Task: estimate the PET-OMAD-S (machine-learned potential) result for In3Al2As5 (I-4m2).
Answer: bulk modulus K 58 GPa

Q: What does r2SCAN+rVV10 give for monoclinic C<sub>4</sub>H<sub>8</sub>Br<sub>2</sub>CuN<sub>2</sub>O<sub>4</sub> (#15)?
A: The bulk modulus K is 22 GPa.

Task: estimate the SevenNet-0 (machine-learned potential) result for tetragonal InGaBaS<sub>4</sub> (#125).
Answer: bulk modulus K 27 GPa

Task: estimate the r2SCAN+rVV10 result for orthorhombic SnClF (#62).
Answer: bulk modulus K 21 GPa

Task: estimate the r²SCAN result for triclinic SbP<sub>4</sub>O<sub>12</sub> (#2).
Answer: bulk modulus K 34 GPa

Task: estimate the r²SCAN result for tetragonal NiTaSrAs<sub>2</sub> (#119).
Answer: bulk modulus K 79 GPa

Q: What does r2SCAN+rVV10 give for Mg2Fe5Cu2CdAl6 (P4/mmm)?
A: The bulk modulus K is 90 GPa.

Q: What does r²SCAN give for orthorhombic Be<sub>2</sub>Zn<sub>2</sub>K<sub>2</sub>Si<sub>3</sub>O<sub>11</sub> (#74)?
A: The bulk modulus K is 109 GPa.

Q: What does GGA-PBEsol give for Ti3CuO (Cmcm)?
A: The bulk modulus K is 173 GPa.

Task: estimate the GGA-PBEsol result for tetragonal Pt<sub>5</sub>ScAs (#123).
Answer: bulk modulus K 217 GPa

Task: estimate the r²SCAN result for hexagonal In<sub>3</sub>Ti<sub>2</sub>Zr<sub>3</sub> (#193).
Answer: bulk modulus K 105 GPa

Q: What does r2SCAN+U give for monoclinic Cu<sub>2</sub>GdO<sub>4</sub> (#15)?
A: The bulk modulus K is 170 GPa.

Task: estimate the r²SCAN result for Cr3Si-type AlMo<sub>3</sub>.
Answer: bulk modulus K 238 GPa

Task: estimate the r²SCAN result for Zr2AgZn2 (P4/mbm).
Answer: bulk modulus K 116 GPa

Q: What does r²SCAN give for Al2N3H3 (Cmc21)?
A: The bulk modulus K is 65 GPa.

Q: What does r²SCAN give for orthorhombic TlPr<sub>2</sub> (#59)?
A: The bulk modulus K is 48 GPa.

Task: estimate the r2SCAN+rVV10 result for tetragonal ZnPt<sub>5</sub>As (#123).
Answer: bulk modulus K 225 GPa

Q: What does r²SCAN give for Sc3Ag2Al (Cmmm)?
A: The bulk modulus K is 86 GPa.

Q: What does r²SCAN give for CoIr4 (R-3m)?
A: The bulk modulus K is 337 GPa.

Q: What does GGA-PBEsol give for Hf4ZnSnC2 (P-6m2, No. 187)?
A: The bulk modulus K is 140 GPa.

Q: What does PET-MAD-S 1.6 (machine-learned potential) give for tetragonal SnPt<sub>2</sub>TiSr (#119)?
A: The bulk modulus K is 101 GPa.

Task: estimate the r²SCAN result for rhombohedral CsTlB<sub>2</sub>H<sub>8</sub> (#166).
Answer: bulk modulus K 15 GPa

Task: estimate the r²SCAN result for Ta4Nb5 (I4/mmm).
Answer: bulk modulus K 188 GPa

Q: What does PET-MAD-S 1.6 (machine-learned potential) give for orthorhombic InCu<sub>2</sub>Ca<sub>2</sub> (#71)?
A: The bulk modulus K is 52 GPa.